Computed values

At the r2SCAN + spin-orbit coupling level, orthorhombic MnRuSi$_2$ (space group Pmma) shows a magnetic anisotropy energy of 0.039 meV per magnetic atom and a spin magnetisation of 0.17 T.

At the r2SCAN + spin-orbit coupling level, tetragonal FeNi$_4$S$_4$ (space group I$\bar{4}$2m) shows a magnetic anisotropy energy of -0.059 meV per magnetic atom.

At the r2SCAN + spin-orbit coupling level, La2MnFeO6 (space group C2/m) shows a magnetic anisotropy energy of 0.23 meV per magnetic atom.

According to r2SCAN + spin-orbit coupling, monoclinic MnNa$_2$S$_3$ (space group C2/m) has a magnetic anisotropy energy of 0.012 meV per magnetic atom.